First-principles data

Task: estimate the r²SCAN+rVV10 result for La4P2Te (R-3m).
Answer: calculated band gap with spin-orbit coupling 0.00 eV